First-principles data

Pr₄N₂Se₃ (No. 15) was studied in r2SCAN shifted to the HSE06 gap, where its refractive index (589 nm, 42° from c) equals 2.78, its principal refractive index at 589 nm (42° from a) equals 2.87 and its refractive index along the b axis at 589 nm equals 2.88.
Within r2SCAN shifted to the HSE06 gap+SOC, BiBr₃ (bismuth(III) bromide) (No. 12) is found to have a refractive index along c* at a wavelength of 589 nm of 2.56, a n_a(589 nm) of 2.66 and a refractive index along the b axis at 589 nm of 2.67.
Gd₂Mn₃Sb₄S₁₂ (No. 2) was studied in r2SCAN shifted to the HSE06 gap, where its refractive index (589 nm, 15° from c) equals 3.44, its principal refractive index at 589 nm (48° from a) equals 3.60 and its principal refractive index at 589 nm (40° from b) equals 3.79.
Within r2SCAN+rVV10 shifted to the HSE06 gap, La₂OSBr₂ (No. 26) is found to have a n_a(589 nm) of 2.22, a refractive index along the b axis at 589 nm of 2.14 and a n (E ∥ c, λ = 589 nm) of 2.21.
Within SCAN, CaHgGe (Pnma) (remark: doubtful) is found to have an optical constant n at 589 nm of 4.005 and a k at 589 nm of 3.769.
Within r2SCAN shifted to the HSE06 gap, K₇(P₆O₁₈)(NO₃)·H₂O (No. 1) is found to have a principal refractive index at 589 nm (51° from b) of 1.49, a refractive index (589 nm, 47° from c) of 1.54 and a principal refractive index at 589 nm (22° from a) of 1.54.
Within r2SCAN+rVV10 shifted to the HSE06 gap, C9H11Cl2NO2 (C2/m) is found to have a refractive index along the b axis at 589 nm of 1.62, a refractive index (589 nm, nearly ⊥ bc plane) of 1.67 and a refractive index (589 nm, 10° from c) of 1.78.
Within r2SCAN+U shifted to the HSE06 gap, NaCoH₂BP₂O₉ (No. 14) is found to have a refractive index (589 nm, 31° from c) of 1.58, a refractive index along the b axis at 589 nm of 1.59 and a principal refractive index at 589 nm (13° from a) of 1.61.